{"compound": "CuCoCr₂Te₆", "space_group": "P3m1, #156", "method": "r²SCAN+rVV10", "crystal density [g cm⁻³]": 6.71, "decomposition energy ΔE_d (compound minus competing phases) [meV atom⁻¹]": 30, "cohesive energy (E_coh) [eV per atom]": 3.47, "total density of states (TDOS) at E_F [per eV per atom]": 0.36}
{"compound": "Ba₂NiPtO₆", "space_group": "P3̄m1, #164", "method": "r²SCAN+U", "remark": "elastically unstable", "crystal density [g cm⁻³]": 7.25}
{"compound": "TiO", "space_group": "Pm3̄m, #221", "system": "spin-restricted", "measured": "TiO (rock salt, Fm-3m): density 4888 kg/m³", "method": "r²SCAN+U", "crystal density [g cm⁻³]": 4.73, "total density of states (TDOS) at E_F [per eV per atom]": 0.936}
{"compound": "MgZnAs₂", "space_group": "P2₁2₁2₁, #19", "method": "r2SCAN", "crystal density [g cm⁻³]": 4.78, "cohesive energy (E_coh) [eV per atom]": 2.61}